Calculated properties

G₀W₀@HSE06 run on KZnCrO3 [R3m, no. 160], start: HSE06 finished: HSE06+G0W0 band gap = 4.18 eV, G0W0/HSE06 lowest spin-allowed direct bandgap = 4.37 eV, spin splitting of the conduction band edge (HSE06+G0W0) = 0.03 eV, splitting between majority- and minority-spin valence band edges in HSE06-based G0W0 = 0.19 eV
G₀W₀@HSE06 run on LiAgCrF6 [C2, no. 5], start: HSE06 finished: HSE06+G0W0 band gap = 2.18 eV, G0W0/HSE06 lowest spin-allowed direct bandgap = 2.20 eV, splitting between majority- and minority-spin valence band edges in HSE06-based G0W0 = 1.83 eV
G₀W₀@HSE06 run on ZnNi2O3 [P-3m1, no. 164], start: HSE06 finished: HSE06+G0W0 band gap = 4.30 eV, G0W0/HSE06 lowest spin-allowed direct bandgap = 4.30 eV, spin splitting of the conduction band edge (HSE06+G0W0) = 0.00 eV, splitting between majority- and minority-spin valence band edges in HSE06-based G0W0 = 0.00 eV
G₀W₀@HSE06 run on O3-type NaCrS2, start: HSE06 finished: HSE06+G0W0 band gap = 3.28 eV, G0W0/HSE06 lowest spin-allowed direct bandgap = 3.56 eV, spin splitting of the conduction band edge (HSE06+G0W0) = 0.16 eV, splitting between majority- and minority-spin valence band edges in HSE06-based G0W0 = 0.13 eV
G₀W₀@HSE06 run on AgCoF3 [P21/m], start: HSE06 finished: HSE06+G0W0 band gap = 4.43 eV, G0W0/HSE06 lowest spin-allowed direct bandgap = 4.43 eV, spin splitting of the conduction band edge (HSE06+G0W0) = 0.00 eV, splitting between majority- and minority-spin valence band edges in HSE06-based G0W0 = 0.00 eV